First-principles data

| compound | space group | case | theory | remark | result |
|---|---|---|---|---|---|
| BaAc2BeO5 | I4/mcm | - | DFT-PBEsol | - | density 8.53 g/cc |
| Co₂(AsO₄)Cl | P2₁/m | - | DFT (r2SCAN) | - | density 4.36 g/cc; decomposition energy ΔEd (compound minus competing phases) 16 meV/atom; cohesive energy of the solid 4.38 eV/atom |
| CrVO₃ | R3c | start: HSE06 | G0W0 from HSE06 | - | Eg (G0W0/HSE06) 3.27 eV; G0W0/HSE06 lowest spin-allowed direct bandgap 3.29 eV; spin splitting of the conduction band edge (HSE06+G0W0) 0.00 eV; VBM spin splitting (G0W0, HSE06 starting point) 0.00 eV |
| HfSnS₄ | I4₁/a | - | WC | doubtful: it includes the strain energy of another functional's geometry | formation energy per atom -0.96 eV/atom |
| WO₃ | Cmcm | neutral hydrogen at an interstitial site, 32-atom host supercell | DFT (r2SCAN) | doubtful | maximum local spin moment 0.808 μB |
| BaSrCaSeO₆ | F-43m | - | DFT (r2SCAN) | - | calculated EP at the smallest direct gap 0.00 eV |
| TiMoCo₆ | P-6m2 | - | DFT-PBEsol | without LO-TO splitting | ω_max(Γ) 316 cm^-1 |
| ThZrFe₄ | F-43m | - | DFT (r2SCAN) | - | maximum local magnetic moment 2.50 μB; magnetization 0.89 T; magnitude of the spin polarisation P at the Fermi energy 15 %; energy of the lowest non-ferromagnetic order relative to the ferromagnetic state 14 meV per magnetic atom |